hexagonal ZnAg<sub>5</sub> [P-6m2, #187] by GGA-PBEsol -> cell volume V 97.50 Å³, number of atoms in the cell 6, volume per atom 16.25 Å³
tetragonal W<sub>4</sub>Nb [I4/mmm, #139] by GGA-PBEsol -> conventional cell volume 159.9 Å³, number of atoms in the cell 10